r²SCAN predicts that YNiB4 (I4/mmm) has an ε2 at 3 eV excluding the intraband (Drude) term of 9.4 and an ε2 at 5 eV excluding the intraband (Drude) term of 7.6.